Computed values

Formula & Space group & Case & Functional & Sommerfeld parameter γ [mJ/(mol K²)] \\
\hline
BaPd$_2$Sn & R$\bar{3}$m, rhombohedral & - & PBEsol+DMFT & 5.744 \\
AlO3Ti & R-3, No. 148 & - & PBEsol+DMFT & 22.990 \\
Ti$_2$NbCo$_6$Ga$_3$ & Immm, orthorhombic & - & PBEsol+DMFT & 78.28 \\
V$_8$W & I4/mmm, tetragonal & - & PBEsol+DMFT & 40.770 \\
VCrMnGe & F-43m & -3.6% uniaxial strain along [110], other dimensions held & PBEsol+DMFT & 16.612 \\
WRu2Ni & P4/mmm & +2% uniaxial strain along [001], other dimensions held & PBEsol+DMFT & 7.016 \\
RuNi$_2$Pt$_2$Pd & P4/mmm, tetragonal & -1% (001) biaxial strain & PBEsol+DMFT & 32.994 \\
Ca2NiI & P21/m & - & PBEsol+DMFT & 2.640 \\